Calculated properties

According to r²SCAN, Ca₂HfS₄ (Cmmm, #65) (temperature: 600 K) has a lattice thermal conductivity (a) of 2.2 W/(m K), a lattice thermal conductivity (b) of 2.0 W/(m K) and a lattice thermal conductivity (c) of 4.2 W/(m K).